Calculated properties

According to r²SCAN, rhombohedral AlCuGaSr (space group R3m) has a bandwidth of hyperbolic dispersion of 0.00 eV and an average interband dielectric loss factor ε″ over the 800–2500 nm band of 22.